[r2SCAN+rVV10] Pd₂AuTe₄ (C2/m): bulk modulus = 73 GPa
[DFT-r2SCAN] α-thorium dicarbide (C2/c): bulk modulus = 124 GPa
[DFT-PBEsol] Ta₆Pd₇ (R3̄m): bulk modulus = 230 GPa
[DFT-r2SCAN] CoNi₂Ga₃ (P4/mmm): bulk modulus = 176 GPa
[r2SCAN+D3(BJ)] Sb₃GaSe₃STe₂ (Cm): bulk modulus = 27 GPa
[DFT-r2SCAN] C54 TiGe2 (Fddd): bulk modulus = 122 GPa
[r2SCAN+rVV10] K₃NbSe₄ (Pnma): bulk modulus = 19 GPa
[MACE-MPA-0 (machine-learned potential)] Rh₃Ni₅ (I4̄m2): bulk modulus = 217 GPa
[DFT-r2SCAN] Ru₂TiAl (P4/mmm): bulk modulus = 226 GPa
[r2SCAN+rVV10] Ta₂W₂O₁₁ (R3̄m): bulk modulus = 59 GPa
[DFT-r2SCAN] Ag₅BiSe₅ (C2/m): bulk modulus = 46 GPa
[DFT-r2SCAN] ordered CdSnP₀.₅As₁.₅ (C2): bulk modulus = 58 GPa
[DFT-r2SCAN] Ti2MnFeIr2Al2 (P-4m2): bulk modulus = 163 GPa
[PET-OMAD-S (machine-learned potential)] TlCuHfSe₃ (Cmcm): bulk modulus = 45 GPa
[DFT-r2SCAN] NdOBr (P4/nmm): bulk modulus = 30 GPa
[r2SCAN+U] LuMoO4 (C2/c): bulk modulus = 175 GPa
[DFT-r2SCAN] MoPt₉Cu₂ (P4/mmm): bulk modulus = 258 GPa
[r2SCAN+rVV10] MgSnBi₂ (I4̄2d): bulk modulus = 36 GPa
[DFT-r2SCAN] Y2GeP (Cmcm): bulk modulus = 86 GPa
[r2SCAN+rVV10] Sc4GeS2 (Cmcm): bulk modulus = 97 GPa
[r2SCAN+rVV10] RuBrF₃ (Cmmm): bulk modulus = 22 GPa
[PET-OMat-S (machine-learned potential)] n = 2 Ruddlesden–Popper Ba₃Hf₂S₇: bulk modulus = 62 GPa
[PET-OMat-S (machine-learned potential)] Ti₂Fe (I4/mmm): bulk modulus = 146 GPa
[DFT-r2SCAN] SrMgAu (P4/nmm): bulk modulus = 42 GPa